Calculated properties

The Ca 2p core level of CaFeSi2O6 (C2/c) (reference: calcium, in space group 225) was studied in r2SCAN, where its initial-state core-level shift equals -1.00 eV.